Calculations on MoPd2Zn (P4/mmm) with r2SCAN meta-GGA yield a unit cell volume (Z = 1) of 57.80 Å³.
With HSE06 hybrid DFT, we obtain for tetragonal MgNa<sub>2</sub>SiS<sub>4</sub> (I-42m) a volume of the unit cell of 324.2 Å³ and a number of atoms in the cell of 16.
With r2SCAN meta-GGA, we obtain for cubic YHF<sub>2</sub> (Fm-3m) a cell volume V (Z = 4) of 165.9 Å³ and a volume per atom of 10.37 Å³.
Calculations on Cs2NaIrO6 (Fm-3m) with GGA-PBEsol yield a volume of the unit cell (40 atoms) of 637.0 Å³.